[r2SCAN meta-GGA] Ti4Mo3Rh (Pmmm): plasma frequency = 5.88 eV, Fermi velocity v_F (rms) = 4.18 ×10⁵ m/s, ρλ = 6.64 ×10⁻¹⁶ Ω m², ω_p,min = 4.73 eV, largest principal plasma frequency = 7.13 eV, ρλ along the most favorable axis = 4.58 ×10⁻¹⁶ Ω m²
[r2SCAN + SOC] Cd(H2PO3)2·H2O (P-1), electrons: maximum power factor divided by relaxation time at 300 K = 9.7 ×10¹⁰ W/(m K² s), maximum power factor divided by relaxation time at 600 K = 18 ×10¹⁰ W/(m K² s), maximum power factor divided by relaxation time at 900 K = 23 ×10¹⁰ W/(m K² s)
[r2SCAN+rVV10] Y3Ru2 (I4/mmm) (remark: metallic, and in good metals electrons carry most of the heat): bulk/shear modulus ratio = 2.12, longitudinal wave speed c_L = 4.28 km/s, v_t = 2.30 km/s, Debye velocity = 2.57 km/s, Debye temperature T_D = 271 K, amorphous limit of the lattice thermal conductivity = 0.62 W/mK
[r2SCAN+rVV10] Fm-3m TiC(100) on P21212 Pd7Se4(010): interface separation energy = 1.90 J/m², shortest interfacial contact distance = 2.00 Å, contact potential difference = -0.41 eV
[r2SCAN meta-GGA] CaNb2O(P4O13)(P2O7) (C2/m): theoretical density = 2.83 g cm⁻³, decomposition energy ΔE_d (compound minus competing phases) = -6 meV/atom, cohesive energy = 5.75 eV per atom
[PBEsol+DMFT] CuNi5Se8 (F-43m): highest long-lived on-site d-electron moment in the paramagnetic (PM) phase = 0.145 μB, maximum equal-time d-shell moment = 1.103 μB
[HSE06 + SOC] orthorhombic silicon diarsenide (Pbam): thermoelectric power of the undoped crystal parallel to the a axis at 900 K = 438 uV/K, thermopower S (undoped, c direction, 900 K) = -624 uV/K
[r2SCAN+rVV10] KYbGeSe4 (P21): distance between the nearest germanium and selenium atoms = 2.32 Å, distance between the nearest ytterbium and selenium atoms = 2.90 Å, distance between the nearest potassium and selenium atoms = 3.28 Å
[r2SCAN+rVV10] amorphous In33Si5.8O61.2 (remark: a learned potential made the glass): harmonic vibrational heat capacity per unit mass at 100 K = 0.172 J g⁻¹ K⁻¹, harmonic vibrational heat capacity per unit mass at 150 K = 0.250 J g⁻¹ K⁻¹, harmonic vibrational heat capacity per unit mass at 200 K = 0.309 J g⁻¹ K⁻¹, harmonic vibrational heat capacity per unit mass at 250 K = 0.352 J g⁻¹ K⁻¹, harmonic vibrational heat capacity per unit mass at 300 K = 0.384 J g⁻¹ K⁻¹, harmonic vibrational heat capacity per unit mass at 400 K = 0.426 J g⁻¹ K⁻¹
[r2SCAN+rVV10] FeRhSe2 (P-4m2): E_form = -0.29 eV per atom
[r2SCAN meta-GGA] Sr4AlRuO8 (Cmmm): mean on-site force constant Φ_ii of Sr = 124 N/m, mean on-site force constant Φ_ii of Al = 256 N/m, mean on-site force constant Φ_ii of Ru = 621 N/m, mean on-site force constant Φ_ii of O = 179 N/m
[DFT-LDA] Cs2AgBiBr6 (CABB) (Fm-3m), ε_biax = +2.4% in the (001) plane: average electron effective mass = 0.27 m_0
[r2SCAN meta-GGA] Hf3In4 (P4/mbm): distance between the nearest hafnium and indium atoms = 3.04 Å
[r2SCAN+rVV10] Fm-3m ScS (100) covered by Im-3m W (110): interface separation energy = 2.26 J/m², shortest interfacial contact distance = 2.54 Å, contact potential difference = 2.35 eV
[RPA@r2SCAN] Sr2YFeO6 (Fm-3m) (remark: not the ground state): E_form = -2.68 eV per atom
[r2SCAN meta-GGA] MgZrN2 (R-3m), at 600 kelvin: frequency ω at which the normalized cumulative κ_L of 100 nm grains reaches 50% = 152 cm⁻¹, frequency ω at which the normalized cumulative κ_L of 100 nm grains reaches 90% = 395 cm⁻¹